{"compound": "strontium zirconate (SrZrO3)", "space_group": "Pnma", "system": "substitutional lanthanum on the strontium site", "method": "r2SCAN with HSE06 band edges", "remark": "further charges may be stable", "unpaired-electron count n_unp at a net charge of +1": 0.00, "unpaired-electron count n_unp at a net charge of 0": 1}
{"compound": "potassium hydride (KH)", "space_group": "Fm-3m", "system": "hydrogen vacancy", "method": "r2SCAN with HSE06 band edges", "unpaired-electron count n_unp at a net charge of +1": 0.00, "unpaired-electron count n_unp at a net charge of 0": 1, "unpaired-electron count n_unp at a net charge of -1": 0.00}
{"compound": "Ba2Ca(BO3)2", "space_group": "C2/m", "system": "oxygen vacancy, crystallographic position 8j, x/a = 0.02, y/b = 0.28, z/c = 0.27", "method": "r2SCAN with HSE06 band edges", "unpaired-electron count n_unp at a net charge of +2": 0.00, "unpaired-electron count n_unp at a net charge of +1": 1, "unpaired-electron count n_unp at a net charge of 0": 0.00, "unpaired-electron count n_unp at a net charge of -1": 1}
{"compound": "zinc-blende GaAs", "space_group": "F-43m", "system": "Ba on Ga's site", "method": "r2SCAN with HSE06 band edges", "unpaired-electron count n_unp at a net charge of +1": 0.00, "unpaired-electron count n_unp at a net charge of 0": 1, "unpaired-electron count n_unp at a net charge of -1": 0.00}
{"compound": "C3H4BN2Cl3", "space_group": "P-1", "system": "substitutional oxygen on the chlorine site, 2i site at (0.26, 0.25, 0.94)", "method": "r2SCAN+rVV10 with HSE06 band edges", "unpaired-electron count n_unp at a net charge of +1": 0.00, "unpaired-electron count n_unp at a net charge of 0": 1, "unpaired-electron count n_unp at a net charge of -1": 0.00}
{"compound": "C21H14BrClN2", "space_group": "P-1", "system": "O on Cl's site", "method": "r2SCAN+rVV10 with HSE06 band edges", "unpaired-electron count n_unp at a net charge of 0": 1, "unpaired-electron count n_unp at a net charge of -1": 0.00}
{"compound": "silver tantalate (AgTaO3)", "space_group": "R-3c", "system": "substitutional vanadium on the tantalum site", "method": "r2SCAN with HSE06 band edges", "remark": "further charges may be stable", "unpaired-electron count n_unp at a net charge of -3": 3}
{"compound": "Ba6Te3SeS2", "space_group": "C2/m", "system": "N on Te's site, site 4g at 0 0.34 0", "method": "r2SCAN+rVV10 with HSE06 band edges", "unpaired-electron count n_unp at a net charge of +1": 2, "unpaired-electron count n_unp at a net charge of 0": 1, "unpaired-electron count n_unp at a net charge of -1": 0.00}
{"compound": "ZnTi(BO3)2", "space_group": "P21/c", "system": "titanium-on-zinc antisite defect", "method": "r2SCAN with HSE06 band edges", "remark": "further charges may be stable", "unpaired-electron count n_unp at a net charge of +2": 0.00, "unpaired-electron count n_unp at a net charge of +1": 1, "unpaired-electron count n_unp at a net charge of 0": 2}
{"compound": "Ba4SeS3", "space_group": "Cmmm", "system": "sulfur interstitial", "method": "r2SCAN+rVV10 with HSE06 band edges", "unpaired-electron count n_unp at a net charge of +2": 0.00, "unpaired-electron count n_unp at a net charge of +1": 1, "unpaired-electron count n_unp at a net charge of 0": 0.00, "unpaired-electron count n_unp at a net charge of -2": 0.00}
{"compound": "kesterite-type copper magnesium tin selenide", "system": "tin-on-magnesium antisite defect", "method": "r2SCAN with HSE06 band edges", "remark": "further charges may be stable", "unpaired-electron count n_unp at a net charge of +2": 0.00, "unpaired-electron count n_unp at a net charge of +1": 1, "unpaired-electron count n_unp at a net charge of 0": 0.00}
{"compound": "chalcopyrite silver gallium telluride", "system": "gallium vacancy", "method": "r2SCAN+rVV10 with HSE06 band edges", "unpaired-electron count n_unp at a net charge of 0": 1, "unpaired-electron count n_unp at a net charge of -1": 2, "unpaired-electron count n_unp at a net charge of -2": 1, "unpaired-electron count n_unp at a net charge of -3": 0.00}
{"compound": "KNaS", "space_group": "Pnma", "system": "S vacancy", "method": "r2SCAN with HSE06 band edges", "remark": "further charges may be stable", "unpaired-electron count n_unp at a net charge of +2": 0.00, "unpaired-electron count n_unp at a net charge of +1": 1, "unpaired-electron count n_unp at a net charge of 0": 0.00}
{"compound": "AgIn2SbTe2", "space_group": "Cmc21", "system": "substitutional tin on the indium site", "method": "r2SCAN+rVV10 with HSE06 band edges", "unpaired-electron count n_unp at a net charge of +1": 0.00, "unpaired-electron count n_unp at a net charge of 0": 1, "unpaired-electron count n_unp at a net charge of -1": 0.00}
{"compound": "WMoS4", "space_group": "Amm2", "system": "Re on Mo's site", "method": "r2SCAN+rVV10 with HSE06 band edges", "unpaired-electron count n_unp at a net charge of +1": 0.00, "unpaired-electron count n_unp at a net charge of 0": 1}
{"compound": "rutile TiO2", "space_group": "P42/mnm", "system": "Zn on Ti's site", "method": "r2SCAN with HSE06 band edges", "unpaired-electron count n_unp at a net charge of +1": 1, "unpaired-electron count n_unp at a net charge of 0": 0.00, "unpaired-electron count n_unp at a net charge of -2": 0.00}